Calculated properties

pyrochlore Lu2V2O7 (Fd-3m, #227) by PBE+U -> net moment per formula unit 2.00 μB